Compound	Symmetry	Method	Remark	Result
SrSn2Se4	#43	PBEsol	it relaxed far from the starting structure	unit-cell volume 6485 Å³; number of atoms in the cell 224
SrAl2HfO6	R32	PBEsol	-	unit cell volume (hexagonal axes, 30 atoms) 304.0 Å³